DFT results

[r2SCAN] Sr2AgAu3Ga4 (space group P-4m2): small-sphere absorption in water over the 400–700 nm range = 24 μm²/μm³, small-sphere absorption in water over the 700–1350 nm range = 4.8 μm²/μm³
[r2SCAN] stannite Cu2CdSnSe4 (space group I-42m): small-sphere absorption in water over the 400–700 nm range = 8.7 μm²/μm³, small-sphere absorption in water over the 700–1350 nm range = 4.6 μm²/μm³
[r2SCAN] Zr5AlSb2 (space group I4/mcm): small-sphere absorption in water over the 400–700 nm range = 17 μm²/μm³, small-sphere absorption in water over the 700–1350 nm range = 6.1 μm²/μm³
[r2SCAN] HfMoGe (hafnium molybdenum germanide) (space group Pnma): small-sphere absorption in water over the 400–700 nm range = 11 μm²/μm³, small-sphere absorption in water over the 700–1350 nm range = 5.2 μm²/μm³
[r2SCAN] Ni4Pd intermetallic (space group Immm): small-sphere absorption in water over the 400–700 nm range = 14 μm²/μm³, small-sphere absorption in water over the 700–1350 nm range = 3.1 μm²/μm³
[r2SCAN] La3Mg7Ag4 intermetallic (space group C2/m): small-sphere absorption in water over the 400–700 nm range = 28 μm²/μm³, small-sphere absorption in water over the 700–1350 nm range = 4.4 μm²/μm³
[r2SCAN] Ti4GaSiN2 (space group P-6m2): small-sphere absorption in water over the 400–700 nm range = 15 μm²/μm³, small-sphere absorption in water over the 700–1350 nm range = 5.6 μm²/μm³
[r2SCAN+rVV10] BaBi2 intermetallic (space group P21/m): small-sphere absorption in water over the 400–700 nm range = 13 μm²/μm³, small-sphere absorption in water over the 700–1350 nm range = 3.7 μm²/μm³
[r2SCAN] PrRu4B4 (praseodymium ruthenium boride) (space group I41/acd): small-sphere absorption in water over the 400–700 nm range = 12 μm²/μm³, small-sphere absorption in water over the 700–1350 nm range = 3.4 μm²/μm³
[r2SCAN] SrMgZnAl2 intermetallic (space group Imm2): small-sphere absorption in water over the 400–700 nm range = 14 μm²/μm³, small-sphere absorption in water over the 700–1350 nm range = 6.3 μm²/μm³
[r2SCAN] Ba2AgGa3 intermetallic (space group Fmmm): small-sphere absorption in water over the 400–700 nm range = 25 μm²/μm³, small-sphere absorption in water over the 700–1350 nm range = 6.1 μm²/μm³
[r2SCAN] La2Pt3Al4Sn intermetallic (space group P-4m2): small-sphere absorption in water over the 400–700 nm range = 19 μm²/μm³, small-sphere absorption in water over the 700–1350 nm range = 6.1 μm²/μm³